DFT results

compound; space group; system; functional; longest center-to-vertex distance in the Re coordination polyhedron [Å]; strain perpendicular to the (010) plane [%]
titanium molybdenum rhenium selenide (TiMoReSe6); Cm; biaxially strained by -2.4% in the (010) plane; r2SCAN+rVV10; 2.507; 0.967